Within r²SCAN, Cu3Mn2O8 [P-1] is found to have a ⟨μ_spin(Mn)⟩ including induced moments of 1.72 μ_B. Within r2SCAN+U, ScFeF5 [P2_1/c] is found to have a ⟨μ_spin(Fe)⟩ including induced moments of 4 μ_B. Co(H2PO2)Cl·H2O [Pbca] was studied in r2SCAN+U+rVV10, where its ⟨μ_spin(Co)⟩ including induced moments equals 3 μ_B. Within r2SCAN+U, UMnRa2O6 [Fm-3m] is found to have a ⟨μ_spin(Mn)⟩ including induced moments of 5 μ_B. CrMnLaCaO6 [Pc] was studied in r²SCAN, where its ⟨μ_spin(Mn)⟩ including induced moments equals 2.87 μ_B and its ⟨μ_spin(Cr)⟩ including induced moments equals 2.88 μ_B. Within r²SCAN, Co2ZnGe [P4/mmm] is found to have a ⟨μ_spin(Co)⟩ including induced moments of 0.60 μ_B. RaGdAgSe3 [Cmcm] was studied in r2SCAN+rVV10, where its ⟨μ_spin(Gd)⟩ including induced moments equals 7 μ_B. RuYCa2O6 [P2_1/c] was studied in r²SCAN, where its ⟨μ_spin(Ru)⟩ including induced moments equals 2.93 μ_B. MoCrRb2N4 [R3] was studied in r²SCAN, where its ⟨μ_spin(Cr)⟩ including induced moments equals 1.67 μ_B. Within r²SCAN, FeYSi3 [Cmmm] (remark: With all its spins parallel, the crystal lies 9.0 meV per spin above this order in r2SCAN, which is far less than in the model. So its spins don't follow the model, and none of these values can be relied on) is found to have a ⟨μ_spin(Fe)⟩ including induced moments of 1.32 μ_B. Within r2SCAN+U, VMn2O6 [P4_2/mnm] is found to have a ⟨μ_spin(Mn)⟩ including induced moments of 3 μ_B and a ⟨μ_spin(V)⟩ including induced moments of 1 μ_B. AuBi2F12 [P-1] was studied in r2SCAN+rVV10, where its ⟨μ_spin(Au)⟩ including induced moments equals 1 μ_B.